Calculations on a (110) film of Pd2AuZn (about 9 Å thick, with Cu for the outermost Au) with PBEsol yield a computed band-gap energy of 0.00 eV.